Simulation summary

At the r2SCAN meta-GGA level, MnAgZn2 (Fm-3m, no. 225) shows an energy above the convex hull of 47 meV per atom, a cohesive energy of the solid of 2.29 eV atom⁻¹, a DOS at EF of 0.33 per eV per atom, a bare linear specific-heat coefficient γb of 3.08 mJ/(mol K²) and a crystallographic density Dx of 8.17 g/cm³.